Calculated properties

We ran r²SCAN on SrPdSn [P-62m] and found that its ⟨q<sub>Bader</sub>⟩(Sr) is 1.34 e, its ⟨q<sub>Bader</sub>⟩(Pd) is -1.05 e and its ⟨q<sub>Bader</sub>⟩(Sn) is -0.28 e.

We ran r2SCAN+rVV10 on C<sub>7</sub>H<sub>6</sub>BrN<sub>5</sub> [P-1] and found that its E<sub>hull</sub> is 347 meV/atom, its E<sub>coh</sub> is 4.83 eV atom⁻¹ and its calculated density is 1.91 g/cc.

We ran r²SCAN on Rh<sub>2</sub>GaSi [P4/mmm] and found that its volume is 13.3 Å3/atom.

We ran r²SCAN on the (010) face of anhydrite (anhydrous calcium sulfate) [Cmcm] (2 O termination above CaS) and found that its E<sub>surf</sub> is 0.45 J m⁻².